{"formula": "orthorhombic Ag4Ba4Si2Te9", "sg": "Pbam, no. 55", "xc": "r2SCAN meta-GGA", "net spin moment [μ_B/atom]": 0.00}
{"formula": "Zr0.51Hf0.26Ta0.23O2.12 glass", "xc": "r2SCAN with HSE06's shift", "remark": "a learned potential made the glass", "theoretical Tauc gap [eV]": 4.866, "n (λ = 633 nm)": 2.172}
{"formula": "tetragonal HgTi", "sg": "P4/mmm, no. 123", "xc": "r2SCAN meta-GGA", "N(EF) with SOC [per eV per atom]": 0.71}
{"formula": "tungsten disulfide (0001) on a calcium fluoride (111) substrate", "xc": "r2SCAN+rVV10 with HSE06 band edges", "valence band step from CaF2 to WS2 [eV]": 4.08, "conduction band step from CaF2 to WS2 [eV]": -3.91}
{"formula": "rhombohedral Pu3CrTl4S8", "sg": "R-3m, no. 166", "xc": "r2SCAN+rVV10", "formation energy relative to the convex hull [meV per atom]": 44, "cohesion energy [eV per atom]": 4.36, "crystal density [g/cm³]": 7.64, "energy of formation including the spin-orbit interaction [eV per atom]": -1.262}
{"formula": "mitrofanovite Pt3Te4", "sg": "R-3m", "case": "In substituting for Pt (next to 6 Te), 1 in 12", "xc": "r2SCAN+D3(BJ)-ATM", "energy of substitution [eV]": 0.99}
{"formula": "(001) monoclinic Pt2Ca2Ge surface", "sg": "C2/c, no. 15", "case": "top layer Ca, then 2 Pt", "xc": "r2SCAN meta-GGA", "work function φ [eV]": 2.40}
{"formula": "Sc2Pd3Au4", "sg": "C2/m", "xc": "r2SCAN meta-GGA", "mean bond length between the Sc site and its 12 nearest neighbours [angstrom]": 2.880}
{"formula": "barytocalcite barium calcium carbonate", "xc": "r2SCAN meta-GGA", "square root of the per-axis mean-square displacement (MSD) of Ba at 298 K [angstrom]": 0.099, "square root of the per-axis mean-square displacement (MSD) of Ca at 298 K [angstrom]": 0.088, "square root of the per-axis mean-square displacement (MSD) of C at 298 K [angstrom]": 0.094, "square root of the per-axis mean-square displacement (MSD) of O at 298 K [angstrom]": 0.121}
{"formula": "orthorhombic K4Sb3", "sg": "Cmcm, no. 63", "xc": "r2SCAN+rVV10", "volume [Å³ per atom]": 39.3}
{"formula": "tetragonal GaPd4Ba2As3", "sg": "P-4m2, no. 115", "xc": "r2SCAN meta-GGA", "N(EF) [per eV per atom]": 0.61}
{"formula": "monoclinic CrBiCsCl6", "sg": "C2, no. 5", "xc": "r2SCAN+U+rVV10", "effective density of states at the valence band edge at 300 K [per cm³]": 7.9e+20, "E(VB) − E(VB−1) in the spin channel of the valence-band maximum [eV]": 0.83, "energy spacing ΔE between the α- and β-spin valence-band tops [eV]": 1.88}